{"formula": "BaLuP2O8", "sg": "P-3m1", "xc": "PET-OMAD-S (machine-learned potential)", "unit cell volume (12 atoms) [Å³]": 185.3}
{"formula": "DyErAg2Te4", "sg": "Cmm2", "xc": "r²SCAN+rVV10", "cell volume (Z = 2) [Å³]": 460.6, "volume per atom [Å³]": 28.79}
{"formula": "Cd2Zn2PSeSBr", "sg": "Pc", "xc": "DFT-r2SCAN", "unit cell volume [Å³]": 399.4, "number of formula units Z": 2, "volume per atom [Å³]": 24.96}
{"formula": "TiAuIn2", "sg": "P4/mmm", "xc": "SevenNet-0 (machine-learned potential)", "unit cell volume [Å³]": 79.50, "number of formula units Z": 1}
{"formula": "TaGeW2Si2", "sg": "Amm2", "xc": "DFT-HSE06", "volume of the unit cell (12 atoms) [Å³]": 179.7}
{"formula": "SrCaMoO4", "sg": "I4mm", "xc": "MACE-MPA-0 (machine-learned potential)", "volume of the conventional unit cell (Z = 2) [Å³]": 199.0}
{"formula": "Ti3SnO8", "sg": "P2", "xc": "r²SCAN+U", "unit cell volume [Å³]": 128.0, "number of atoms in the cell": 12}
{"formula": "Sr4Co5Pd3Sn2Ge6", "sg": "Fmm2", "xc": "DFT-r2SCAN", "unit-cell volume [Å³]": 1544, "number of formula units Z": 4}